{"compound": "hexagonal La2O3", "space_group": "P-3m1, No. 164", "system": "H at an interstitial site paired with interstitial O", "method": "r2SCAN", "association energy (positive = bound) for H_i[1+] + O_i[0] → (H_i-O_i)[1+] [eV]": 0.01, "association energy (positive = bound) for H_i[1+] + O_i[2−] → (H_i-O_i)[1−] [eV]": 0.92}
{"compound": "β-Si3N4", "system": "Si-site P paired with a Si vacancy defect", "method": "PBE0", "remark": "the host may rearrange around P_Si–v_Si(-1); P_Si–v_Si can rearrange into a lower defect; v_Si can rearrange into a lower defect", "association energy (positive = bound) for P_Si[1+] + Vac_Si[2−] → (P_Si-Vac_Si)[1−] [eV]": 2.00}
{"compound": "alpha-SnO", "space_group": "P4/nmm", "system": "K on Sn's site next to Na on Sn's site", "method": "HSE06", "association energy (positive = bound) for Fermi energy at the valence band edge [eV]": -0.16, "association energy (positive = bound) for Fermi energy at mid-gap [eV]": -0.16, "association energy (positive = bound) for Fermi energy at the conduction band edge [eV]": -0.16, "association energy (positive = bound) for neutral defects [eV]": -0.16}
{"compound": "rutile SnO2", "space_group": "P42/mnm, No. 136", "system": "Sn-site Nb paired with an O vacancy defect", "method": "r2SCAN", "association energy (positive = bound) for Nb_Sn[1+] + Vac_O[2+] → (Nb_Sn-Vac_O)[3+] [eV]": -0.58, "association energy (positive = bound) for Nb_Sn[1+] + Vac_O[0] → (Nb_Sn-Vac_O)[1+] [eV]": -0.29}
{"compound": "cubic Sc2O3", "system": "O-site N paired with H at an interstitial site", "method": "HSE06", "association energy (positive = bound) for N_O[2+] + H_i[1+] → (N_O-H_i)[3+] [eV]": -0.30, "association energy (positive = bound) for N_O[1−] + H_i[1+] → (N_O-H_i)[0] [eV]": 1.56, "association energy (positive = bound) for N_O[1−] + H_i[1−] → (N_O-H_i)[2−] [eV]": -0.19}
{"compound": "alpha-quartz SiO2", "system": "Si-site Zr paired with an O vacancy defect", "method": "PBE0", "remark": "Zr_Si–v_O(+2) may not be converged", "association energy (positive = bound) for Zr_Si[0] + Vac_O[2+] → (Zr_Si-Vac_O)[2+] [eV]": 1.74}
{"compound": "α-quartz GeO2", "space_group": "P3121", "system": "Hf on Ge's site next to Y on Ge's site", "method": "r2SCAN", "remark": "Hf_Ge–Y_Ge(0) is lower with its parts further apart; Y_Ge can rearrange into a lower defect", "association energy (positive = bound) for Hf_Ge[0] + Y_Ge[0] → (Hf_Ge-Y_Ge)[0] [eV]": 0.19}
{"compound": "monoclinic HfO2", "space_group": "P21/c, No. 14", "system": "Hf-site Sr paired with Hf-site Y", "method": "PBE0", "association energy (positive = bound) for Sr_Hf[2−] + Y_Hf[1−] → (Sr_Hf-Y_Hf)[3−] [eV]": -0.35}
{"compound": "MgO", "space_group": "Fm-3m", "system": "B on Mg's site next to Li on Mg's site", "method": "r2SCAN", "association energy (positive = bound) for B_Mg[1+] + Li_Mg[1−] → (B_Mg-Li_Mg)[0] [eV]": 1.03, "association energy (positive = bound) for B_Mg[0] + Li_Mg[1−] → (B_Mg-Li_Mg)[1−] [eV]": 0.35}
{"compound": "4H-SiC", "space_group": "P63mc, No. 186", "system": "C-site P paired with C-site P", "method": "HSE06", "association energy (positive = bound) for Fermi energy at the valence band edge [eV]": -0.47, "association energy (positive = bound) for Fermi energy at mid-gap [eV]": -0.47, "association energy (positive = bound) for Fermi energy at the conduction band edge [eV]": -0.47, "association energy (positive = bound) for neutral defects [eV]": -0.47}
{"compound": "ordered Hf0.5Zr0.5O2", "space_group": "Pc, No. 7", "system": "Zr-site Al paired with Hf-site Mg, chemically ordered alloy", "method": "HSE06", "remark": "the host may rearrange around Al_Zr–Mg_Hf(-1); Al_Zr–Mg_Hf can rearrange into a lower defect", "association energy (positive = bound) for Al_Zr[0] + Mg_Hf[1−] → (Al_Zr-Mg_Hf)[1−] [eV]": 0.90}
{"compound": "InGaZnO4", "space_group": "P2/m, No. 10", "system": "Ga-site Sn paired with Zn on the Ga site, chemically ordered alloy", "method": "r2SCAN", "association energy (positive = bound) for Sn_Ga[1+] + Zn_Ga[0] → (Sn_Ga-Zn_Ga)[1+] [eV]": 0.24, "association energy (positive = bound) for Sn_Ga[1+] + Zn_Ga[1−] → (Sn_Ga-Zn_Ga)[0] [eV]": 0.54}
{"compound": "bixbyite In2O3", "system": "In-site Hf paired with In-site Zn", "method": "HSE06", "association energy (positive = bound) for Fermi energy at mid-gap [eV]": 0.48, "association energy (positive = bound) for Fermi energy at the conduction band edge [eV]": 0.48, "association energy (positive = bound) for neutral defects [eV]": 2.27}
{"compound": "wurtzite GaN", "space_group": "P63mc", "system": "Fe on Ga's site next to Li on Ga's site", "method": "HSE06", "association energy (positive = bound) for Fe_Ga[0] + Li_Ga[1+] → (Fe_Ga-Li_Ga)[1+] [eV]": 0.41, "association energy (positive = bound) for Fe_Ga[0] + Li_Ga[0] → (Fe_Ga-Li_Ga)[0] [eV]": 0.32, "association energy (positive = bound) for Fe_Ga[0] + Li_Ga[1−] → (Fe_Ga-Li_Ga)[1−] [eV]": 0.26, "association energy (positive = bound) for Fe_Ga[0] + Li_Ga[2−] → (Fe_Ga-Li_Ga)[2−] [eV]": 0.09}
{"compound": "cuprite Cu2O", "system": "Cu-site Zn paired with H at an interstitial site", "method": "r2SCAN", "remark": "the host may rearrange around H_i(-1)", "association energy (positive = bound) for Zn_Cu[0] + H_i[1−] → (Zn_Cu-H_i)[1−] [eV]": 0.67}
{"compound": "sinoite (Si2N2O)", "system": "Si-site Al paired with Si-site P", "method": "HSE06", "association energy (positive = bound) for Fermi energy at the valence band edge [eV]": 0.43, "association energy (positive = bound) for Fermi energy at mid-gap [eV]": 1.05, "association energy (positive = bound) for neutral defects [eV]": 5.67}